Simulation summary

formula & symmetry & theory & result \\
\hline
ScNiAl$_{2}$ & Cmcm & DFT-PBEsol & volume of the unit cell (Z = 4) 249.1 Å³ \\
WSiC$_{2}$ & P3m1 & PET-MAD-S 1.6 (machine-learned potential) & volume of the conventional unit cell 45.74 Å³; number of atoms in the cell 4 \\
delafossite InAgO$_{2}$ & R$\bar{3}$m & PET-OMAD-S (machine-learned potential) & unit cell volume (hexagonal axes, 12 atoms) 176.1 Å³ \\
CdZn$_{3}$O$_{4}$ & Amm2 & DFT-PBE & volume of the conventional unit cell (16 atoms) 215.7 Å³ \\
α-caesium tin iodide & - & r2SCAN+SOC & unit cell volume 243.6 Å³; number of formula units Z 1; volume per atom 48.72 Å³ \\
Cs$_{6}$HgP$_{2}$Te & R$\bar{3}$m & DFT-PBE & conventional cell volume (hexagonal axes, 30 atoms) 1518 Å³ \\
SrThV$_{2}$O$_{8}$ & I$\bar{4}$m2 & DFT (r2SCAN) & unit cell volume 356.4 Å³; number of atoms in the cell 24 \\
Sc$_{2}$In$_{3}$BN$_{6}$ & P3m1 & SevenNet-l3i5 (machine-learned potential) & unit cell volume (12 atoms) 137.0 Å³ \\
Sr$_{2}$PbZrO$_{6}$ & Fm$\bar{3}$m & DFT (r2SCAN) & unit cell volume (Z = 4) 587.6 Å³ \\
In$_{5}$Ga$_{7}$ & P1 & DFT (r2SCAN) & conventional cell volume 265.7 Å³; number of formula units Z 1 \\
GeSb2Te4 & R3m & rVV10 & volume of the unit cell (hexagonal axes) 687.9 Å³; number of formula units Z 3 \\
Zr$_{2}$Ta$_{2}$C$_{3}$ & C2/m & SevenNet-0 (machine-learned potential) & cell volume 192.1 Å³; number of atoms in the cell 14 \\